Simulation summary

r²SCAN run on SrScO(BO₃) (Pnma) finished: shear modulus G = 46 GPa, E-modulus = 123 GPa
r²SCAN run on Ca₃Rh₈B₆ (Fmmm) finished: resistivity × MFP, worst axis = 24.4 ×10⁻¹⁶ Ω m²